Computed values

When monoclinic hafnium iron phosphide (HfFe3P2) (C2/m, #12) is calculated with DFT (r2SCAN), the bare plasma frequency ωpl is 1.65 eV, the rms electron group velocity at EF is 1.86 ×10⁵ m/s, the resistivity–mean free path product (ρλ) is 37.0 ×10⁻¹⁶ Ω m², the ħω_p,min is 1.26 eV, the largest intraband plasma frequency is 1.98 eV and the product of resistivity and electron mean free path along the most favourable axis is 26.8 ×10⁻¹⁶ Ω m². When tetragonal Hf-Nb-Co compound Hf2NbCo (P4/mmm, #123) is calculated with DFT (r2SCAN), the bare plasma frequency ωpl is 4.61 eV, the rms electron group velocity at EF is 4.35 ×10⁵ m/s, the resistivity–mean free path product (ρλ) is 11.0 ×10⁻¹⁶ Ω m², the ħω_p,min is 3.06 eV, the largest intraband plasma frequency is 5.22 eV and the product of resistivity and electron mean free path along the most favourable axis is 8.58 ×10⁻¹⁶ Ω m².